Simulation summary

1. SrYCuSe₂S (#63), calculated at 300 K: r2SCAN meta-GGA median free path (heat carriers) 18 nm, median speed (heat carriers) 2.1 km/s, median lifetime (heat carriers) 9.2 ps
2. AgMnO₂ (#12), calculated at 600 K: r2SCAN+U median free path (heat carriers) 20 nm, median speed (heat carriers) 3.8 km/s, median lifetime (heat carriers) 5.2 ps
3. BiCuO₂ (#11), calculated at 300 K: r2SCAN+rVV10 median free path (heat carriers) 50 nm, median speed (heat carriers) 2.0 km/s, median lifetime (heat carriers) 21 ps
4. Ti₆O₁₁(OH)₂ (hydrogen hexatitanate) (#12), calculated at 300 K: r2SCAN meta-GGA median free path (heat carriers) 37 nm, median speed (heat carriers) 3.6 km/s, median lifetime (heat carriers) 7.5 ps
5. Pd₂SnO₆ (#12), calculated at 600 K: r2SCAN+rVV10 median free path (heat carriers) 32 nm, median speed (heat carriers) 4.2 km/s, median lifetime (heat carriers) 6.7 ps
6. Na₅GdMo₄O₁₆ (#88), calculated at 300 K: r2SCAN meta-GGA median free path (heat carriers) 18 nm, median speed (heat carriers) 2.2 km/s, median lifetime (heat carriers) 7.3 ps
7. CrAsSe (#198), calculated at 600 K: r2SCAN meta-GGA median free path (heat carriers) 57 nm, median speed (heat carriers) 2.8 km/s, median lifetime (heat carriers) 18 ps
8. InRhF₆ (#148), calculated at 300 K: r2SCAN meta-GGA median free path (heat carriers) 32 nm, median speed (heat carriers) 3.0 km/s, median lifetime (heat carriers) 10 ps
9. CaCuO2 (Cmcm), at 600 K: r2SCAN meta-GGA median free path (heat carriers) 7.8 nm, median speed (heat carriers) 3.8 km/s, median lifetime (heat carriers) 2.0 ps
10. β-NaFeO2-type lithium thiogallate, calculated at 600 K: r2SCAN meta-GGA median free path (heat carriers) 44 nm, median speed (heat carriers) 2.5 km/s, median lifetime (heat carriers) 16 ps
11. Rb₄SiTe₄ (#137), calculated at 300 K: r2SCAN+rVV10 median free path (heat carriers) 12 nm, median speed (heat carriers) 1.2 km/s, median lifetime (heat carriers) 8.2 ps
12. Ca3Ru2O7 (Cmc21), at 300 K: r2SCAN meta-GGA median free path (heat carriers) 42 nm, median speed (heat carriers) 3.5 km/s, median lifetime (heat carriers) 9.9 ps